* LiFe₃O₅ (space group C2/m): r2SCAN+U unit-cell volume (Z = 4) 371.2 Å³